SrMg$_2$CoH$_8$ (P-3m1, trigonal)
functional: r²SCAN
Sr 4d partial density of states at the Fermi level per eV per Sr atom: 0.32
Co 3d partial density of states at the Fermi level per eV per Co atom: 0.69
H 1s partial density of states at the Fermi level per eV per H atom: 0.053

CuAl (Cmcm)
functional: r²SCAN
Cu 3d partial density of states at the Fermi level per eV per Cu atom: 0.066
Al 3p partial density of states at the Fermi level per eV per Al atom: 0.23